Computed values

1. NdGaO3 (space group Pnma): PBE0 (remark: the highest of several in any direction) ωLO(Γ) 652 cm-1